Simulation summary

With PBEsol, we obtain for monoclinic ordered Sn0.1Si0.4Ge0.5 (space group #8) a shortest Ge–neighbor distance in the first coordination shell of 2.392 angstrom and a d_max from Ge to its first coordination shell of 2.623 angstrom.

Calculations on rhombohedral MgGeN2 (space group #160) (+1.5% (0001) biaxial strain) with PBEsol (remark: doubtful) yield a shortest Ge–neighbor distance in the first coordination shell of 1.764 angstrom and a d_max from Ge to its first coordination shell of 1.764 angstrom.